Computed values

## germanium(IV) nitride in No. 220, (110) facet, terminated by a half layer of Ge over Ge and N, from the bulk band edges
DFT (r2SCAN) results
E_vac − E_CBM: 3.79 eV

## Sr₃BeN₂O in No. 123, (110) facet, thickness t = 10.6 Å
HISS results
E_vac − E_CBM: 1.37 eV

## CaFe₅O₇ in No. 63, (001) facet, terminated by Fe over O, from the bulk band edges
hybrid DFT (HSE06) results
E_vac − E_CBM: 3.74 eV

## ordered Hf₀.₅Zr₀.₅O₂ in No. 109, (211) facet, terminated by O over Hf, O, O and Zr, from the bulk band edges
DFT (r2SCAN) results
E_vac − E_CBM: 2.55 eV

## Cs₂(UO₂)₂(SO₄)₃ in No. 113, (001) facet, terminated by a half layer of Cs over Cs, from the bulk band edges
DFT (r2SCAN) results
E_vac − E_CBM: 3.70 eV

## Sr6GaN5 in P63/mcm, (10-11) surface, ending in Sr over N, Sr and SrN, from the bulk band edges
hybrid DFT (HSE06) results
E_vac − E_CBM: 1.62 eV

## CaNiSi2O6 in C2/c, (110) surface, ending in O (out of SiO2) over SiO (out of SiO2) and O, from the bulk band edges
hybrid DFT (HSE06) results
E_vac − E_CBM: 2.76 eV

## scandium(III) telluride in No. 71, (010) facet, thickness t = 11.5 Å
HISS results
E_vac − E_CBM: 4.19 eV

## Rb₃NpO₄(OH)₂·H₂O in No. 14, (011) facet, terminated by RbO over a half layer of H and H, from the bulk band edges
hybrid DFT (HSE06) results
E_vac − E_CBM: 2.17 eV

## Cd4ZnO5 in R3m, (11-20) surface, ending in Cd4ZnO5 over Cd4ZnO5, from the bulk band edges
hybrid DFT (HSE06) results
E_vac − E_CBM: 5.28 eV

## La₃AuSiS₇ in No. 173, (10-10) facet, terminated by a half layer of Au over S, from the bulk band edges
hybrid DFT (HSE06) results
E_vac − E_CBM: 3.20 eV

## CuBC4N4 in P-43m, (211) surface, ending in 2 N over 2 C (out of 3 C), CuBCN and 2 N, from the bulk band edges
DFT (r2SCAN) results
E_vac − E_CBM: 4.05 eV

## Cs₄B₉S₉ in No. 2, (001) facet, terminated by Cs over S, from the bulk band edges
DFT (r2SCAN) results
E_vac − E_CBM: 0.66 eV

## SrCu₂O₃ in No. 65, (001) facet, terminated by a half layer of Sr over Cu₂O₃, from the bulk band edges
hybrid DFT (HSE06) results
E_vac − E_CBM: -0.28 eV

## β-magnesium pyrovanadate, (01-1) facet, terminated by O over O, from the bulk band edges
hybrid DFT (HSE06) results
E_vac − E_CBM: 5.04 eV

## Bi₂SnTe₄ in No. 166, (10-110) facet, terminated by Te over Bi, from the bulk band edges
r²SCAN+rVV10 results
E_vac − E_CBM: 4.05 eV

## ZrSeHI, sheet, two layers, parallel, Se over H
vdW-DF-cx results
remark: doubtful
E_vac − E_CBM: 2.67 eV

## ZrSSe in No. 62, (010) facet, thickness t = 7.7 Å
TASK results
E_vac − E_CBM: 4.16 eV

## cobalt antimony sulfide in No. 198, (110) facet, terminated by a half layer of S over Co, from the bulk band edges
DFT (r2SCAN) results
E_vac − E_CBM: 4.44 eV

## yttrium gallium garnet (Y₃Ga₅O₁₂), (100) facet, terminated by a half layer of YGa over 2 O, from the bulk band edges
DFT (r2SCAN) results
E_vac − E_CBM: 2.55 eV

## Bi₂OS₂ in No. 12, (40-1) facet, terminated by a half layer of Bi over S (out of OS), O (out of OS), a half layer of Bi and S, from the bulk band edges
r²SCAN+rVV10 results
E_vac − E_CBM: 3.35 eV

## Sr₅Cu₂O₈ in No. 139, (100) facet, terminated by SrCu₂O₄ over Sr₂O₂, from the bulk band edges
hybrid DFT (HSE06) results
E_vac − E_CBM: 3.91 eV

## B1 lead(II) telluride, (100) facet, terminated by PbTe over PbTe, from the bulk band edges
r²SCAN+rVV10 results
E_vac − E_CBM: 3.81 eV
measured: PbTe (Fm-3m): surface electron affinity = 4.6 eV

## TiS3 in Cmcm, sheet, 3 layers
HISS results
E_vac − E_CBM: 4.65 eV

## zinc phosphorus triselenide in No. 148, (10-14) facet, terminated by Se (out of ZnSe₂) over ZnSe (out of ZnSe₂) and P, from the bulk band edges
hybrid DFT (HSE06) results
E_vac − E_CBM: 3.94 eV

## Cd₂Mn₃O₈ in No. 12, (001) facet, terminated by Cd over 2 O, from the bulk band edges
r²SCAN+U results
E_vac − E_CBM: 4.13 eV

## MgFeAlO4 in P4122, (001) surface, ending in half a plane of Mg over O, from the bulk band edges
hybrid DFT (HSE06) results
E_vac − E_CBM: 3.15 eV

## Hf₂Ru₃Sb₂ in No. 160, (01-15) facet, terminated by Sb over Ru and Hf, from the bulk band edges
hybrid DFT (HSE06) results
E_vac − E_CBM: 2.95 eV

## Sr₂ZnHfS₅ in No. 36, (100) facet, terminated by Sr₂ZnHfS₅ over Sr₂ZnHfS₅, from the bulk band edges
hybrid DFT (HSE06) results
E_vac − E_CBM: 3.70 eV

## GaAl4N5 in Immm, (001) surface, 14.4 Å film
LAK results
E_vac − E_CBM: 3.08 eV

## Ca₃PI₃ in No. 214, (310) facet, terminated by a half layer of I over Ca, from the bulk band edges
r²SCAN+rVV10 results
E_vac − E_CBM: 2.79 eV

## Ba₂LaTaO₆ in No. 12, (001) facet, terminated by a half layer of La over O, from the bulk band edges
hybrid DFT (HSE06) results
E_vac − E_CBM: -1.31 eV